When orthorhombic Au3 Ge1 [Pmmn, orthorhombic] is calculated with vdW-DF, the N(E) within ~0.4 eV of EF is 0.263 states/eV per atom.
When orthorhombic Au2 V1 [Cmcm, orthorhombic] is calculated with r2SCAN meta-GGA, the N(E) within ~0.4 eV of EF is 0.543 states/eV per atom and the max. atomic spin moment ms is 2.298 μ_B.
We ran r2SCAN meta-GGA on cubic Al1 Co1 Nb1 Ni1 [P-43m, cubic] (remark: doubtful) and found that its N(E) within ~0.4 eV of EF is 0.505 states/eV per atom and its energy per atom referenced to the F-43m atomic arrangement is -32.89 meV/atom.
When trigonal S1 Se3 Ta1 W1 [P-3m1, trigonal] (external pressure of 8 GPa) is calculated with rev-vdW-DF2, the N(E) within ~0.4 eV of EF is 0.349 states/eV per atom.